Crystal	Symmetry	Method	E<sub>form</sub> [eV atom⁻¹]
SiTe	Cm	r²SCAN+rVV10	0.03
BiFS	P3m1	r²SCAN+rVV10	-1.37